Calculated properties

| Crystal | Functional | Remark | Vibrational entropy at 300 K [k_B per atom] | Zero-point energy [meV/atom] |
|---|---|---|---|---|
| amorphous Si63Al16B14Zr7 oxide | r²SCAN+rVV10 | a learned potential made the glass | 1.77 | 103 |
| amorphous Si54Mg29La11K6 oxide | r²SCAN+rVV10 | a learned potential made the glass | 2.01 | 88.7 |
| amorphous SiO0.21N1.19 | r²SCAN+rVV10 | a learned potential made the glass | 1.21 | 111 |
| amorphous ZrO2–SiO2–HfO2 (63 mol% ZrO2, 29 mol% SiO2, 8 mol% HfO2) | r²SCAN+rVV10 | a learned potential made the glass | 2.08 | 78.7 |
| amorphous Sn15Te78Se7 (at.%) | r²SCAN+rVV10 | a learned potential made the glass | 6.17 | 16.4 |
| amorphous Sb31As12Se52Te5 | r²SCAN+rVV10 | a learned potential made the glass | 5.40 | 22.3 |
| amorphous Hf67Al27Zr6 oxide | r²SCAN+rVV10 | a learned potential made the glass | 2.23 | 73.1 |
| amorphous SiO2–B2O3 (87.6 mol% SiO2, 12.4 mol% B2O3) | r²SCAN+rVV10 | a learned potential made the glass | 1.67 | 110 |